DFT results

Compound & Symmetry & Functional & Elastic stiffness C11 [GPa] & Elastic stiffness C12 [GPa] & Elastic stiffness C13 [GPa] & Elastic stiffness C22 [GPa] & Elastic stiffness C23 [GPa] & Elastic stiffness C33 [GPa] \\
\hline
Sr8In2Ge & C2/m & DFT-r2SCAN & 32.7 & 13.4 & 11.0 & 44.4 & 14.0 & 37.6 \\